First-principles data

compound & space group & theory & result \\
\hline
Ta2Sb3As & P1 & GGA-PBEsol & unit cell volume (6 atoms) 125.4 Å³; volume per atom 20.89 Å³ \\
HfMoTa$_{2}$Si$_{4}$ & Pmmm, No. 47 & r²SCAN & unit cell volume 125.4 Å³; number of atoms in the cell 8 \\